Task: estimate the HSE06 result for Sr2Cu2CoO2S2 (I4/mmm).
Answer: calculated least direct gap 2.64 eV

Q: What does HSE06 give for monoclinic sodium monouranate (#10)?
A: The calculated least direct gap is 3.23 eV.

Task: estimate the HSE06 result for Sr3Zn3Sb4 (I-43d).
Answer: calculated least direct gap 0.91 eV

Task: estimate the r2SCAN+U result for ZnMo2O4 (Fd-3m).
Answer: calculated least direct gap 2.59 eV

Q: What does HSE06 give for orthorhombic Fe4La2Ra2O11 (#65)?
A: The calculated least direct gap is 3.61 eV and the calculated band gap with spin-orbit coupling is 3.31 eV.

Q: What does RPBE give for rhombohedral arsenic(III) iodide (#148) (remark: it relaxed far from the starting structure)?
A: The calculated least direct gap is 2.51 eV.

Q: What does HSE06 give for triclinic C10H9Cl2NO3 (#2)?
A: The calculated least direct gap is 3.11 eV and the calculated band gap with spin-orbit coupling is 3.10 eV.

Q: What does HSE06 give for trigonal W3Te2S4 (#156)?
A: The calculated least direct gap is 0.50 eV, the calculated band gap with spin-orbit coupling is 0.17 eV and the calculated least direct gap with spin-orbit coupling is 0.24 eV.